First-principles data

Ba2HoBiO6 (space group #148) | r2SCAN | unit-cell volume (hexagonal axes): 472.5 Å³ | number of atoms in the cell: 30
Mg3Pd13 (space group Amm2) | r2SCAN | unit-cell volume (32 atoms): 483.5 Å³
Zr5Sn3O (space group #193) | r2SCAN | unit-cell volume (Z = 2): 355.5 Å³
alpha-tricadmium diphosphide (space group #137) | r2SCAN | unit-cell volume (40 atoms): 953.2 Å³
Li3Ni4Zn4Ga5 (space group P-43m) | r2SCAN | unit-cell volume (Z = 1): 201.0 Å³
TaNb5Ir2 (space group P-4m2) | SevenNet-l3i5 (machine-learned potential) | unit-cell volume: 139.3 Å³ | number of formula units Z: 1
CdZn5S3Se3 (space group #156) | PBEsol | unit-cell volume: 259.8 Å³ | number of formula units Z: 1
Ba2RuRhGe2 (space group #115) | vdW-DF-C09 | unit-cell volume (6 atoms): 147.9 Å³